Simulation summary

Ge at the In position (GeIn) (site 2 of 4) in In$_{2}$AsSb in P1 (1 in 16) was studied in r2SCAN (remark: doubtful: the k-mesh, or the interpolation on it, may be too coarse), where its change in average atomic volume equals -0.490 %.

Within HSE06, Mg$_{2}$VO$_{3}$ in Immm is found to have a cell volume per atom of 9.5 Å³ per atom.

BaMg$_{2}$ZnGa in I4mm was studied in r2SCAN, where its abs(C$_{Q}$) for Mg equals 3.72 MHz, its highest nuclear quadrupole resonance frequency of magnesium equals 1.10 MHz, its V$_{zz}$ at the Zn nucleus equals -2.22 ×10²¹ V/m², its Zn quadrupolar asymmetry parameter η$_{Q}$ equals 0.00, its abs(C$_{Q}$) for Zn equals 6.56 MHz and its highest nuclear quadrupole resonance frequency of zinc equals 1.97 MHz.

Within r2SCAN+U, FeV$_{5}$O$_{12}$ in P1 is found to have an average Bader volume per Fe atom of 9.6 Å^3, an average Bader volume per V atom of 7.8 Å^3 and an average Bader volume per O atom of 15.9 Å^3.